{"compound": "Te2SO7", "space_group": "Pmn21", "system": "hole-type charge carriers", "method": "HSE06+SOC", "Seebeck coefficient at 300 K (doping 1e+18 per cm³) [μV/K]": 597, "Seebeck coefficient at 300 K (doping 1e+19 per cm³) [μV/K]": 400, "Seebeck coefficient at 300 K (doping 1e+20 per cm³) [μV/K]": 216, "Seebeck coefficient at 300 K (doping 1e+21 per cm³) [μV/K]": 79}
{"compound": "fluorite-type CoSi2", "space_group": "Fm-3m", "experiment": "formation enthalpy = -100 kJ/mol", "method": "BEEF-vdW, with its ensemble's spread", "formation energy [eV per atom]": -0.39}